Computed values

## NbFe2Pd8 (C2/m)
HSE06 results
remark: another spin order may be lower
total spin moment: 7.32 μB per formula unit

## Nb1 S8 Ta2 V1 (Pmmm)
PBE+U results
remark: another spin order may be lower
total spin moment: 1.89 μB per formula unit

## Fe2 O6 Sr1 (P-31m)
LDA results
remark: not the ground state
total spin moment: 5.86 μB per formula unit

## Sc4CP2 (Pbam)
PBEsol results
total spin moment: 0.00 μB per formula unit

## Ag1 Po4 Rb2 Ta1 (Fddd)
r2SCAN+rVV10 results
total spin moment: 0.00 μB per formula unit

## Cu2 Ru1 Zn5 (I4/mmm)
r²SCAN results
remark: the magnetic order is undecided
total spin moment: 0.90 μB per formula unit

## La3 O1 Sb2 (Pnma)
r2SCAN+rVV10 results
remark: the magnetic order is undecided
total spin moment: 0.2 μB per formula unit

## Be2 C3 Si2 (I-4m2)
r²SCAN results
total spin moment: 0.00 μB per formula unit

## Fe2 Pd9 Pt1 (P4/mmm)
PBEsol results
remark: another spin order may be lower
total spin moment: 9.28 μB per formula unit

## B4 Co3 Fe3 Hf2 (P6/mmm)
r²SCAN results
total spin moment: 0.00 μB per formula unit

## Ge2 K2 Ni2 O7 (P-31m)
PBE+U results
total spin moment: 0.00 μB per formula unit

## Nb1 Rh1 (P4/mmm)
PBE results
total spin moment: 0.00 μB per formula unit

## Ag2GaO(BO3) (P-3)
r²SCAN results
total spin moment: 0.00 μB per formula unit

## F1 I3 Rb2 V1 (Immm)
PBEsol results
remark: another spin order may be lower
total spin moment: 3.00 μB per formula unit

## VAu4 (C2/m)
r²SCAN results
total spin moment: 0.00 μB per formula unit

## Bi2 Cr2 Cu2 O9 (P2_1/c)
PBE+U results
total spin moment: 0.00 μB per formula unit

## O4 Te1 Tl2 (C2/c)
r²SCAN results
total spin moment: 0.00 μB per formula unit

## Fe2TlO3 (Cmcm)
r²SCAN results
remark: another spin order may be lower
total spin moment: 5.00 μB per formula unit

## MnFeCo2 (P4/mmm)
r²SCAN results
total spin moment: 9.07 μB per formula unit

## Sc2S3 (C2/c)
r2SCAN+rVV10 results
total spin moment: 0.00 μB per formula unit

## LiCaYF6 (P3)
r²SCAN results
total spin moment: 0.00 μB per formula unit

## Pb2TiO4 (Pnma)
HSE06 results
total spin moment: 0.00 μB per formula unit

## Ga1 Mg2 Ni1 O6 (R3)
vdW-DF2 results
remark: another spin order may be lower
total spin moment: 1.00 μB per formula unit

## Au5 Be1 Sb3 V1 (Cm)
r2SCAN+rVV10 results
total spin moment: 0.00 μB per formula unit

## Na3Ga3As4O12 (I-43d)
r²SCAN results
total spin moment: 0.00 μB per formula unit

## Hf2 N3 Nb1 O2 (Cmcm)
HSE06 results
total spin moment: 0.00 μB per formula unit

## beta-KBiP2Se6
PBE+D3 results
total spin moment: 0.00 μB per formula unit

## Sr2NiO3 (Immm)
r²SCAN results
total spin moment: 0.00 μB per formula unit

## LiTiO2 (Fddd)
r2SCAN+U results
total spin moment: 0.00 μB per formula unit

## calcium ferrite-type SrIn2O4
r²SCAN results
total spin moment: 0.00 μB per formula unit

## C3N3Cl3 (C2/c)
HSE06+D3 results
total spin moment: 0.00 μB per formula unit

## Co5 Cu1 Ni1 (I4mm)
AM05 results
remark: another spin order may be lower
total spin moment: 8.53 μB per formula unit